{"formula": "SrIn₂Te₂Se₂", "sg": "No. 66", "xc": "r2SCAN+rVV10", "elastic constant (C11) [GPa]": 74.1, "elastic constant (C12) [GPa]": 17.0, "elastic constant (C13) [GPa]": 12.4, "elastic constant (C22) [GPa]": 45.3, "elastic constant (C23) [GPa]": 13.8, "elastic constant (C33) [GPa]": 49.4}
{"formula": "MgCdZnTe3", "sg": "R3m", "xc": "LMBJ", "hole mass (harmonic mean over directions) [m_e]": 0.411}
{"formula": "Pd₃₃Se₄", "sg": "No. 146", "xc": "r2SCAN+rVV10", "formation energy [eV per atom]": -0.03}
{"formula": "La₃Cu₄Ge₄", "sg": "No. 71", "xc": "DFT (r2SCAN)", "remark": "metallic, and in good metals electrons carry most of the heat", "bulk over shear modulus": 1.70, "longitudinal sound speed [km/s]": 4.75, "transverse sound speed [km/s]": 2.73, "mean sound speed [km/s]": 3.03, "Debye temperature [K]": 331, "minimum lattice thermal conductivity [W/(m K)]": 0.77}
{"formula": "ML MoSe₂ on an In (001) electrode", "xc": "r2SCAN+rVV10 with HSE06 band edges", "remark": "this method failed a lab check: a barrier's change between two contacts, against spectra", "electron barrier [eV]": 0.54, "hole barrier [eV]": 1.265}
{"formula": "Sc₃Co₂Ni₇", "sg": "No. 166", "xc": "DFT (r2SCAN)", "magnetisation [T]": 0.34, "spin polarisation at Fermi level [%]": -53}
{"formula": "Sr2ThS4", "sg": "Cmmm", "xc": "DFT (r2SCAN)", "remark": "without LO-TO splitting", "highest zone-center phonon [cm⁻¹]": 279}
{"formula": "VPd₅P", "sg": "No. 123", "xc": "DFT (r2SCAN)", "magnetic moment [μB per atom]": 0.31}
{"formula": "Os (0001) deposited on Zr-terminated SrZrO₃ (010)", "xc": "r2SCAN+rVV10", "remark": "this method failed a lab check: a work of adhesion's change between two substrates", "work of separation [J/m²]": 1.58, "work of adhesion (at most twice the metal's surface energy) [J/m²]": 1.58, "contact angle [degrees]": 124}
{"formula": "kyanite (Al2SiO5)", "sg": "P-1", "xc": "PBE0", "electronic permittivity": 2.89, "lowest optical vibration at Γ [cm⁻¹]": 177, "highest vibration at Γ, with the longitudinal shift [cm⁻¹]": 1103, "mean frequency of the polar vibrations [cm⁻¹]": 442}
{"formula": "α-titanium nitride bromide", "xc": "r2SCAN+rVV10", "elastic constant (C11) [GPa]": 197, "elastic constant (C12) [GPa]": 56.8, "elastic constant (C13) [GPa]": 11.5, "elastic constant (C22) [GPa]": 201, "elastic constant (C23) [GPa]": 15.3, "elastic constant (C33) [GPa]": 35.4}
{"formula": "Ba2ZnHfS5", "sg": "Cmc21", "xc": "r2SCAN+rVV10", "mean Bader charge (Ba) [e]": 1.48, "mean Bader charge (Zn) [e]": 0.91, "mean Bader charge (Hf) [e]": 2.26, "mean Bader charge (S) [e]": -1.23}
{"formula": "PbMgFe₂O₆", "sg": "No. 146", "xc": "r2SCAN+U", "computed band gap [eV]": 1.54}
{"formula": "AlGaNAs", "sg": "No. 25", "xc": "DFT (r2SCAN)", "formation energy [eV per atom]": -0.49}
{"formula": "Ba₃BPS₇", "sg": "No. 62", "case": "neutral vacant S site, Wyckoff 4c, x = 0.47, y = 0.25, z = 0.92, sulfur-rich", "xc": "r2SCAN+rVV10", "unrelaxed formation energy [eV]": 2.19, "change of net moment [μB]": 0.0}
{"formula": "Sr2CoScPO3", "sg": "P4/nmm", "case": "(001) surface, ending in O over Sr", "xc": "DFT (r2SCAN)", "outer atoms move out from slab middle (O) [Å]": -0.01}